Calculated properties

HfPdSn(110) [F-43m]/MgF2(100) [P42/mnm] / r2SCAN+rVV10 with HSE06 band edges / valence band offset (HfPdSn relative to MgF2) 6.75 eV / conduction band offset (HfPdSn relative to MgF2) -2.30 eV
TiIr5Al4 (space group P4/mmm, No. 123) / DFT-r2SCAN / bulk modulus K 250 GPa
Ca2CuO3 (space group Immm, No. 71) / DFT-r2SCAN / Cu 3d PDOS per atom integrated over occupied states 9.3 / centre of gravity of the occupied Cu 3d states with respect to the top of the valence band -3.13 eV / O 2p PDOS per atom integrated over occupied states 5.3 / centre of gravity of the occupied O 2p states with respect to the top of the valence band -3.10 eV
Ag2USe3 (space group P21/m, No. 11) / r2SCAN+rVV10 / energy above hull (E_hull) 33 meV atom⁻¹ / atomization energy per atom 4.20 eV per atom / volumetric mass density 7.92 g cm⁻³ / energy of formation including the spin-orbit interaction -0.790 eV per atom
Ba3Ti4O9 (space group R-3m, No. 166), neutral vacant Ti site (Va_{Ti}) (site 1 of 2), supercell of 32 atoms / DFT-PBEsol / density of electronic states g(E) within roughly 0.4 eV on either side of the Fermi level 0.365 states/eV per atom / spin polarization near the Fermi level 24.08 % / net magnetic moment of the simulation cell (spin only) 3.32 Bohr magnetons / maximum site-projected spin moment 0.500 Bohr magnetons
SrMgGe2O6 (space group C2/c, No. 15), CB electrons / HSE06+SOC / thermopower at 900 K for a doping level of 1e+18 cm⁻³ -517 μV K⁻¹ / thermopower at 900 K for a doping level of 1e+19 cm⁻³ -321 μV K⁻¹ / thermopower at 900 K for a doping level of 1e+20 cm⁻³ -142 μV K⁻¹
R-3c AlF3(01-12) on P42/nmc HfO2(100) / r2SCAN+rVV10 / work per unit area to separate the interface into two free surfaces 0.59 J m-2 / shortest nearest-neighbour distance across the interface 2.18 Å / potential step due to the interface dipole -0.64 eV
Cs2Cu3TiF12 (space group P21/c, No. 14) / DFT-HSE06 / max. abs. magnetic moment per Cu atom (within atomic spheres) 0.82 Bohr magnetons
SrCu2Se2 (space group P-3m1), (10-11) surface, 9.5 Å film / HISS+SOC / calculated E_gap 2.3 eV
quartz-type BPO4 (space group P3121, No. 152) / DFT-r2SCAN (remark: signs depend on the cell's orientation) / linear EO (Pockels) coefficient r11 -0.46 pm/V / linear EO (Pockels) coefficient r41 -0.08 pm/V
Pd15OsSe32 (space group P-1, No. 2) / DFT-r2SCAN / shear modulus of elasticity 29 GPa / Young's modulus 75 GPa
Y6Pd5Au (space group Immm) / DFT-r2SCAN / ρλ along the worst axis 11.3 ×10⁻¹⁶ Ω m²